| crystal | symmetry | method | result |
|---|---|---|---|
| stannite Cu2HgSiTe4 | - | PW91 | volume of the conventional unit cell 460.0 Å³; number of atoms in the cell 16 |
| ReMo2Se4Te2 | P3m1 | rev-vdW-DF2 | volume of the unit cell (9 atoms) 205.8 Å³ |
| PtCuGaIn | F-43m | MACE-MPA-0 (machine-learned potential) | unit cell volume (16 atoms) 260.2 Å³ |
| Ta2Ni5Pd5 | Pmmm | BEEF-vdW | unit cell volume (12 atoms) 168.6 Å³ |
| Tl2Ba2O3 | R-3m | r2SCAN+rVV10 | volume of the unit cell (hexagonal axes) 459.9 Å³; number of atoms in the cell 21 |
| SrCu(SeO4)2 | #2 | DFT-r2SCAN | cell volume (Z = 1) 154.7 Å³ |
| Li5Zn2Ni3In5O15 | #5 | DFT-r2SCAN | unit-cell volume 611.4 Å³; number of atoms in the cell 60 |
| Li5AsSe4Br2 | #38 | DFT-HSE06 | conventional cell volume (24 atoms) 544.6 Å³ |
| ScPt6Zn | #123 | PET-OMat-S (machine-learned potential) | volume of the conventional unit cell (Z = 1) 124.8 Å³; volume per atom 15.60 Å³ |
| Cd4HgS3Te2 | #160 | DFT-HSE06 | cell volume V (hexagonal axes) 877.8 Å³; number of formula units Z 3 |
| CsK3AuCl3 | #221 | DFT-r2SCAN | cell volume V (8 atoms) 291.2 Å³ |
| MgCoMn3O8 | C2/m | r2SCAN+U | unit cell volume 280.8 Å³; number of formula units Z 2 |